With r2SCAN+rVV10 with HSE06 band edges, we obtain for a C(100) [Fd-3m]/Y<sub>2</sub>GeO<sub>5</sub>(110) [C2/c] junction a valence band offset ΔE<sub>v</sub> (positive if lower in Y<sub>2</sub>GeO<sub>5</sub>) of 3.34 eV and a conduction band offset ΔE<sub>c</sub> (positive if lower in Y<sub>2</sub>GeO<sub>5</sub>) of 2.78 eV.
With DFT-r2SCAN, we obtain for Ag<sub>3</sub>Rh<sub>3</sub>Ir<sub>6</sub>Al<sub>4</sub> (Cm, monoclinic) (remark: without LO-TO splitting) a maximum zone-center phonon frequency (no LO-TO splitting) of 356 cm⁻¹.
Calculations on Cs<sub>2</sub>AgSbCl<sub>6</sub> double perovskite (geometry from r2SCAN plus rVV10 nonlocal correlation) with an optimally tuned hybrid with spin-orbit coupling yield a calculated band gap of 3.04 eV.
Calculations on Co2PtNi (I4/mmm) (-2% biaxial strain in the (100) plane) with DFT-PBEsol yield a lowest zone-centre optic mode frequency (negative when imaginary) of 165.6 cm⁻¹.
Calculations on Rb<sub>2</sub>Li<sub>2</sub>PdO<sub>4</sub> (C2/m, monoclinic) with DFT-r2SCAN yield a hole mass 17° off the a-axis of 3.1 mₑ, an effective hole mass along a direction tilted 17° from the normal to the a–b plane of 8.0 mₑ and a b-axis hole effective mass of 12 mₑ.
Calculations on Ti2NbAl3 (Cmmm) with DFT-r2SCAN yield a shear modulus G of 76.4 GPa, an E of 192 GPa, a Poisson's ratio of 0.26, a density of 4.60 g/cm³, a bulk modulus −V(∂P/∂V) of 132 GPa and an A^U of 1.9.
Calculations on B2TeO5 (C2/c) with r2SCAN+rVV10 yield an average B Bader charge of 2.43 e, an average Te Bader charge of 2.54 e and an average O Bader charge of -1.48 e.
With DFT-HSE06, we obtain for C<sub>3</sub>S<sub>2</sub>Cl<sub>4</sub> (P2<sub>1</sub>/c, monoclinic) a calculated band gap of 2.68 eV.